Computed values

Crystal & Symmetry & Case & Functional & Adsorption energy of whole H2 in r2SCAN [eV] \\
\hline
LiRhZnSn & F-43m & (110) surface & DFT-r2SCAN & -0.20 \\